DFT results

Compound, Symmetry, Method, Result, measured
Fe5Ni3, Cmmm, r²SCAN, magnetisation μ_0M 2.10 T; electron spin polarisation at ε_F -58 %, "Fe0.625Ni0.375 (alloy): saturation moment per atom = 1.914 μB (2 K, mean moment, mainly fcc)"
MgCu4Sn-type LaMgNi4, -, r²SCAN, magnetisation μ_0M 0.094 T; electron spin polarisation at ε_F -59 %, -
BaNi2Sn, Pmmn, r²SCAN, magnetisation μ_0M 0.017 T; electron spin polarisation at ε_F 20 %, -
Gd3UO7, P-1, r2SCAN+U, magnetisation μ_0M 0.58 T, -
MoPt9Sn2, P4/mmm, r²SCAN, magnetisation μ_0M 0.092 T; electron spin polarisation at ε_F 45 %, -
Cs2MnVBr6, Fm-3m, r2SCAN+U+rVV10, magnetisation μ_0M 0.31 T, -
Fr2NaCu2Cl6, C2/m, r2SCAN+rVV10, magnetisation μ_0M 0.037 T; electron spin polarisation at ε_F -100 %, -
Cs2KNpO4, P2/m, r²SCAN, magnetisation μ_0M 0.14 T, -
AlMoO3, R-3, r2SCAN+U, magnetisation μ_0M 0.00 T; ferromagnetic stabilization energy relative to the lowest competing magnetic order -463 meV per magnetic atom, -
KV4O8, I4/m, r²SCAN, magnetisation μ_0M 0.41 T; electron spin polarisation at ε_F 100 %, -
NbNiPt5, P4/mmm, r²SCAN, magnetisation μ_0M 0.19 T; electron spin polarisation at ε_F -23 %, -
CeMn2GeN, Cmcm, r²SCAN, magnetisation μ_0M 0.14 T; electron spin polarisation at ε_F 85 %, -
CsMnMoCl6, P312, r2SCAN+U+rVV10, magnetisation μ_0M 0.33 T, -
BaInAmO4, P21/c, r²SCAN, magnetisation μ_0M 0.63 T, -
K2Mn(SO4)2·4H2O, P-1, r2SCAN+U, magnetisation μ_0M 0.21 T, -
NiFe2Se4, C2/m, r²SCAN, magnetisation μ_0M 0.39 T; electron spin polarisation at ε_F 31 %, -
Ti5RuPd4, P4/mmm, r²SCAN, magnetisation μ_0M 0.067 T; electron spin polarisation at ε_F 14 %, -
NaGaPaCl6, P-31c, r2SCAN+rVV10, magnetisation μ_0M 0.044 T, -
Ni2ScSnO6, R3, r2SCAN+U, magnetisation μ_0M 0.33 T; electron spin polarisation at ε_F 100 %, -
FeNiGa, P3m1, r²SCAN, magnetisation μ_0M 0.97 T; electron spin polarisation at ε_F -31 %, -
FeNiPt3, C2/c, r²SCAN, magnetisation μ_0M 0.88 T; electron spin polarisation at ε_F -53 %, -
Cs2MnCr3F12, R-3m, r2SCAN+U, magnetisation μ_0M 0.20 T; electron spin polarisation at ε_F 100 %, -
TiCrSi, P-62m, r²SCAN, magnetisation μ_0M 0.36 T; electron spin polarisation at ε_F -60 %, -
Na2VBr4, Cmmm, r2SCAN+U+rVV10, magnetisation μ_0M 0.18 T, -